Simulation summary

| crystal | space group | case | experiment | theory | remark | result |
|---|---|---|---|---|---|---|
| hexagonal Zn3PtRh2Zr3 | P-62m | - | - | r2SCAN | - | states at the Fermi level 0.70 per eV per atom |
| monoclinic Ga3Zn8La3 | C2/m | - | - | r2SCAN | - | mean Bader basin volume (La) 22.3 Å³; mean Bader basin volume (Zn) 18.0 Å³; mean Bader basin volume (Ga) 21.0 Å³ |
| orthorhombic CoSbS3 | Pnma | 600 K | - | r2SCAN | - | median speed (heat carriers along the best direction) 2.3 km/s; median lifetime (heat carriers along the best direction) 2.2 ps |
| triclinic RuBr2F6 | P-1 | - | - | r2SCAN+rVV10 | - | volume 16.4 Å³ per atom |
| monoclinic SnAu2Ag8 | C2/m | - | - | r2SCAN | - | mean Bader charge (Ag) 0.04 e; mean Bader charge (Au) -0.32 e; mean Bader charge (Sn) 0.31 e |
| La7GeP5 | Cmcm | - | - | r2SCAN+rVV10 | - | elastic constant (C44) 31.4 GPa; elastic constant (C55) 31.6 GPa; elastic constant (C66) 53.9 GPa |
| CsCl2 | I4/mmm | -0.5% uniaxial strain along [100] | - | PBEsol | - | volume 37.5 Å³ per atom |
| tetragonal Sn2LaMg | P4/mmm | - | - | r2SCAN | without LO-TO splitting | highest zone-center phonon 188 cm⁻¹ |
| rhombohedral dithallium oxide (Tl2O) | R-3m | - | formation enthalpy -178.7 kJ/mol (298 K) | r2SCANh | - | formation energy -0.64 eV per atom |
| cubic dipraseodymium trioxide (Pr2O3) | Ia-3 | - | - | r2SCAN | - | electron effective mass 0.58 electron masses |
| CuHg2GaTe4 | I-4 | - | - | r2SCAN+rVV10 | - | field gradient Vzz (Cu) -0.47 ×10²¹ V/m²; field gradient's asymmetry (Cu) 0.00; quadrupole coupling size (Cu) 2.51 MHz; highest NQR line (Cu) 1.25 MHz; field gradient Vzz (Ga) -0.52 ×10²¹ V/m²; field gradient's asymmetry (Ga) 0.00 |
| trigonal HfSc3C2Se2 | P3m1 | - | - | r2SCAN | - | daylight through a 10 nm film 33 %; width of hyperbolic range 0.33 eV; mean interband ε2 from 800 to 2500 nm 2.0 |
| monoclinic CrKP2S7 | C2 | (10-1) facet, top layer S, then S, P, S, KCrS3, S and P, from the bulk band edges | - | HSE06 | - | surface ionization energy 6.61 eV |
| CsAsH2 | Pmmn | - | - | r2SCAN+rVV10 | - | electrons per atom (filled shells, H 1s) 1.0; band centre from the valence band top (filled shells, H 1s) -6.22 eV |
| Zr6FeAu2 | P-62m | - | - | r2SCAN | - | permittivity at 633 nm (ε1) -2.8; permittivity at 633 nm (ε2) 20 |
| Ba2HgS5 | Pnma | - | - | PBE | - | formation energy -1.17 eV per atom |
| orthorhombic Pu2ClF6 | Immm | - | - | r2SCAN+U | - | magnetic moment 1.00 μB per atom |
| tetragonal ZrMgSc2N | P4/mmm | - | - | r2SCAN | - | nearest neighbours (Sc–N) 2.24 Å; nearest neighbours (Zr–N) 2.27 Å; nearest neighbours (Mg–Zr) 3.17 Å |
| monoclinic CuZr2As | P2_1/m | - | - | r2SCAN | - | magnetic moment 0.00 μB per atom |
| indium tungsten oxide glass (W/(In+W) = 0.13) | - | - | - | r2SCAN+rVV10 | a learned potential made the glass | Cahill-Pohl minimum thermal conductivity at 300 K 0.83 W/(m K); Cahill-Pohl minimum thermal conductivity at high temperature 0.91 W/(m K); longitudinal speed of sound 4.60 km/s; transverse speed of sound 2.32 km/s |
| orthorhombic RhY2Se | Cmcm | - | - | r2SCAN | - | elastic constant (C44) 45.6 GPa; elastic constant (C55) 55.4 GPa; elastic constant (C66) 31.2 GPa |
| monoclinic CuTlSbBr6 | C2 | - | - | r2SCAN+U+rVV10 | - | band centre from the valence band top (filled shells, Sb 5s) -7.65 eV; electrons per atom (filled shells, Sb 5p) 2.1; electrons per atom (filled shells, Br 4p) 5.4; band centre from the valence band top (filled shells, Br 4p) -2.22 eV |
| tetragonal Co3TaTi2 | P4/mmm | - | - | PBEsol | - | elastic constant C33 332.9 GPa; elastic constant C44 70.93 GPa; Poisson's ratio (Hill average) 0.366; longitudinal speed of sound in a polycrystal 5.559 km/s; transverse speed of sound in a polycrystal 2.556 km/s; elastic Debye temperature 365.5 K |
| Si (111) with a Mo3Ge overlayer | - | - | - | r2SCAN | - | interface energy 0.82 J/m² |